Calculated properties

crystal, space group, method, off-diagonal share of the lattice thermal conductivity at 300 K in an HSE06 BTE calculation [%], "lattice thermal conductivity anisotropy ratio κ_max/κ_min at 300 K (BTE, HSE06)", "κ_L along the lowest-κ_L direction (HSE06, 300 K) [W/m·K]", average phonon linewidth-to-frequency ratio at 300 K from the Boltzmann transport equation with HSE06 [%], "average κ_L at 300 K (HSE06, BTE) [W/m·K]"
tetragonal Ba2N2Zn, "I4/mmm, No. 139", Boltzmann equation in the hybrid HSE06, 8.34, 1.16, 2.29, 5.16, 2.41